DFT results

rev-vdW-DF2 run on rhombohedral Li₄NCl (#166), +1% (0001) biaxial strain (remark: doubtful) finished: hole mass (harmonic mean over directions) = 0.959 m_e
r²SCAN+rVV10 shifted to the HSE06 gap run on PbCl4 (C2/c) finished: refractive index at 589 nm (along b) = 2.08, refractive index at 589 nm (at 25° from a) = 2.08, refractive index at 589 nm (at 51° from c) = 2.09
r2SCAN meta-GGA run on orthorhombic CsLu₂Cu₃Se₅ (#63) (remark: has imaginary modes) finished: most imaginary phonon frequency = -32 cm-1, highest phonon frequency = 233 cm-1, highest longitudinal phonon frequency at gamma = 233 cm-1
HSE06 hybrid DFT run on BaAgSn (P4/nmm), neutral Ba vacancy, 24-atom cell finished: density of states within about 0.4 eV of the Fermi level = 0.558 states/eV per atom
r2SCAN meta-GGA run on orthorhombic Ba₂Pd₄Al₃ (#64) finished: plasma frequency = 3.07 eV, rms Fermi velocity = 4.11 ×10⁵ m/s, resistivity times mean free path = 23.2 ×10⁻¹⁶ Ω m², lowest plasma frequency = 2.59 eV, highest plasma frequency = 3.45 eV, resistivity times mean free path along best axis = 19.0 ×10⁻¹⁶ Ω m²
r2SCAN meta-GGA run on monoclinic Cu₅Si₂Se₇ (#5) finished: states at the Fermi level per eV per atom of its element (Cu 3d) = 0.55, states at the Fermi level per eV per atom of its element (Si 3p) = 0.044, states at the Fermi level per eV per atom of its element (Se 4p) = 0.47
HSE06 hybrid DFT run on monoclinic TlCrP₂Se₇ (#5) finished: calculated least direct gap = 2.19 eV, calculated band gap with spin-orbit coupling = 2.09 eV
r²SCAN with HSE06 band edges run on 6H-perovskite Ba₃MgSb₂O₉, Si replacing Sb (Si_Sb) (remark: further charges may be stable) finished: transition level above valence band (0/-1) = 1.88 eV, transition level below conduction band (0/-1) = 2.94 eV
r2SCAN meta-GGA run on orthorhombic VMo₂Si₆ (#21) finished: elastic constant (C44) = 160 GPa, elastic constant (C55) = 164 GPa, elastic constant (C66) = 177 GPa
r²SCAN+U run on triclinic SrLa₂Co₃O₉ (#2) finished: volume = 11 Å³ per atom
r²SCAN+U+rVV10 run on monoclinic RbCaMnCl₅ (#15) finished: other spins edge below the valence band top = 0.73 eV, other spins edge above the conduction band bottom = 0.11 eV
AM05 run on hexagonal Ti₂SnN (#194), +1% (0001) biaxial strain finished: density of states within about 0.2 eV of the Fermi level = 0.717 states/eV per atom
r²SCAN+rVV10 run on trigonal RbLiOsBr₆ (#149) finished: quadrupole coupling size (Li) = 0.016 MHz, highest NQR line (Li) = 0.008 MHz, field gradient Vzz (Br) = 38.2 ×10²¹ V/m², field gradient's asymmetry (Br) = 0.20, quadrupole coupling size (Br) = 285 MHz, highest NQR line (Br) = 144 MHz
r²SCAN+rVV10 run on hexagonal InAlS₂ (#186) finished: volume = 24 Å³ per atom
r2SCAN meta-GGA run on Hf8CN4 (R-3m), (01-15) surface finished: work function = 3.4 eV
r²SCAN+rVV10 with HSE06 band edges run on cubic ScN(100) deposited on tetragonal ZnF₂(100) finished: valence offset (film less substrate) = 5.25 eV, conduction offset (film less substrate) = 0.0182 eV
r²SCAN's bands fitted to HSE06's (with spin-orbit coupling) run on Hg2CdTe3 (Cc), temperature: 600, bands: hse06, doping: 19 finished: band gap of the bands used, in HSE06 with spin-orbit coupling, negative for an overlap = 0.18 eV
r2SCAN meta-GGA run on orthorhombic Sr₃GaN₃ (#62) finished: energy above hull = 84 meV/atom, cohesive energy = 3.95 eV/atom, density = 5.18 g/cm³ [experiment: Sr3GaN3 (hexagonal, P63/m): density = 4.616 g/cm³ (235 K, X-ray density)]
r2SCAN meta-GGA run on trigonal Cs₃ScTa₂O₈ (#164) finished: electron density of states mass = 2.9 m_e, effective density of conduction states at 300 K = 1.2e+20 per cm³, distance to the next conduction band = 0.00 eV, hole mass = 3.9 m_e, hole density of states mass = 13 m_e, effective density of valence states at 300 K = 1.2e+21 per cm³
r²SCAN+rVV10 run on tetragonal Sr₄CaS₅ (#139) finished: electron mass (in the ab plane) = 0.41 m_e, electron mass (along c) = 0.46 m_e
r2SCAN meta-GGA run on orthorhombic YPdAu₂ (#59) finished: reflectance (450 nm) = 45 %, reflectance (550 nm) = 46 %, reflectance (633 nm) = 49 %, reflectance (650 nm) = 51 %
r2SCAN meta-GGA run on monoclinic LaPO (#11) finished: volume = 21 Å³ per atom
PBEsol, at the ground state's structure run on triclinic KGdI₄ (#2) finished: estimated depth of Ce³⁺'s 5d level below the conduction band = 0.79 eV
DFT-LDA run on TaRu2Ni3Al4 (P4mm) (remark: doubtful: it includes the strain energy of another functional's geometry) finished: formation energy = -0.6 eV per atom